Task: estimate the DFT-HSE06 result for hexagonal AgCaP (P-62m).
Answer: computed smallest direct band-gap energy E_g,dir 0.15 eV, computed band-gap energy (incl. SOC) 0.15 eV and computed lowest direct bandgap including spin-orbit interaction 0.15 eV

Task: estimate the PET-OMat-S (machine-learned potential) result for tetragonal HfN6TiZr4 (P4mm).
Answer: ΔH_f -1.79 eV atom⁻¹

Q: What does DFT-r2SCAN give for monoclinic BP2Ru2Sr2 (C2/m)?
A: The computed E_gap is 0.00 eV.

Task: estimate the DFT-r2SCAN result for rhombohedral Au6CuIn3 (R-3).
Answer: d_NN(Cu–Au) 2.60 Å and d_NN(Au–In) 2.83 Å

Task: estimate the DFT-r2SCAN result for tetragonal S4SiTi (I41/amd) (remark: doubtful).
Answer: ε_∞ (isotropic average) 11.76 and direction-averaged n(0) 3.430

Task: estimate the r2SCAN+rVV10 result for cubic vanadium ditelluride (Pa-3).
Answer: ΔH_f -0.55 eV atom⁻¹

Task: estimate the DFT-r2SCAN result for a (101)-oriented film of Mg2PdSn2 (thickness ≈ 9 Å, indices referred to the ordered cell, Zn substituted for the outermost Mg).
Answer: mean density of states in a window of roughly ±0.2 eV centred on E_F 0.204 states/eV per atom

Q: What does r2SCAN+rVV10 give for the (21-30) surface of hexagonal PdPt2Te3 (P63/mmc)?
A: The work function Φ is 4.82 eV.

Q: What does DFT-r2SCAN give for tetragonal Ni4Rh (I4/mmm)?
A: The Ni 3d electron count per atom (filled states) is 8.8, the barycentre of the filled part of the Ni 3d band referenced to the Fermi energy is -2.34 eV, the Rh 4d electron count per atom (filled states) is 8.3 and the barycentre of the filled part of the Rh 4d band referenced to the Fermi energy is -3.25 eV.

Q: What does DFT-r2SCAN give for monoclinic silicon pyrophosphate?
A: The root mean square displacement (RMSD) of O along the crystallographic a axis at 298 K is 0.078 Å, the RMS atomic displacement (O, b axis, 298 K) is 0.078 Å and the u_rms,∥c(O, 298 K) is 0.079 Å.

Q: What does DFT-r2SCAN give for orthorhombic LaSn2 (Cmmm)?
A: The ΔH_f is -0.71 eV atom⁻¹.

Q: What does r2SCAN+U give for trigonal Ni3O9Sr4 (P321)?
A: The avg. Bader charge (Sr) is 1.61 e, the avg. Bader charge (Ni) is 1.40 e and the avg. Bader charge (O) is -1.19 e.

Task: estimate the r2SCAN+rVV10 result for monoclinic Cl6Cs3In2K (C2/m).
Answer: density-of-states mass of conduction electrons 0.68 mₑ, 300 K effective density of conduction-band states N_C 1.4e+19 cm⁻³, ΔE to next CB 1.03 eV, effective hole mass 3.6 mₑ, m_h* (DOS) 5.1 mₑ and valence-band effective DOS at 300 K 2.9e+20 cm⁻³

Task: estimate the DFT-r2SCAN result for La4Pd2O (I4/mmm).
Answer: La 5d electron count per atom (filled states) 2.0, barycentre of the filled part of the La 5d band referenced to the Fermi energy -1.76 eV, La 4f electron count per atom (filled states) 0.2, barycentre of the filled part of the La 4f band referenced to the Fermi energy -2.47 eV, Pd 4d electron count per atom (filled states) 9.2 and barycentre of the filled part of the Pd 4d band referenced to the Fermi energy -3.34 eV

Q: What does DFT-r2SCAN give for tetragonal HfNiRhZn (I-4m2)?
A: The imaginary part of the interband dielectric function at 0.5 eV is 20, the imaginary part of the interband dielectric function at 0.75 eV is 28, the imaginary part of the interband dielectric function at 1 eV is 33, the imaginary part of the interband dielectric function at 1.25 eV is 27, the imaginary part of the interband dielectric function at 1.5 eV is 24 and the imaginary part of the interband dielectric function at 2 eV is 18.

Q: What does DFT-r2SCAN give for melt-quenched amorphous Ni0.62Ti0.38 (remark: a learned potential made the glass)?
A: The density ρ is 7.159 g/cm³ and the ΔE_form is -0.319 eV atom⁻¹.